AM05 predicts that ScAuSi [F-43m] has a unit-cell volume (12 atoms) of 228.4 Å³.
PET-OMat-S (machine-learned potential) predicts that the Cr-Fe-Pt compound Cr6FePt5 [Immm] has a unit-cell volume (24 atoms) of 314.5 Å³.
r2SCAN meta-GGA gives CrPt6P [P4/mmm] a unit-cell volume of 119.7 Å³, a number of formula units Z of 1 and a volume per atom of 14.96 Å³.
HSE06 hybrid DFT gives Li5TiP3 [P21/c] a unit-cell volume (Z = 4) of 605.2 Å³.
r2SCAN meta-GGA predicts that scandium ruthenium silicide (ScRuSi) [P-62m] has a unit-cell volume of 138.2 Å³ and a number of formula units Z of 3.
r2SCAN+U gives cesium sodium plutonium iodide (Cs3NaPu2I9) [C2/m] a unit-cell volume of 1474 Å³ and a number of formula units Z of 2.
MACE-MPA-0 (machine-learned potential) predicts that Rh2SrSiGe [I4mm] has a unit-cell volume (Z = 2) of 190.4 Å³.
r2SCAN+rVV10 gives calcium thallium fluoride (Ca6Tl5F2) [I4/mmm] a unit-cell volume of 644.8 Å³ and a number of formula units Z of 2.
r2SCAN meta-GGA predicts that zirconium copper silicide (ZrCu6Si2) [P4/mmm] has a unit-cell volume (Z = 1) of 117.5 Å³.
r2SCAN+U predicts that rubidium cerium manganese oxide (Rb2CeMnO4) [P2/m] has a unit-cell volume (8 atoms) of 132.8 Å³ and a volume per atom of 16.60 Å³.
r2SCAN meta-GGA predicts that A15 AuZr3 has a unit-cell volume (Z = 2) of 167.0 Å³.
PBE+D3(BJ) gives berndtite (SnS2) [P-3m1] a unit-cell volume of 67.52 Å³ and a number of atoms in the cell of 3.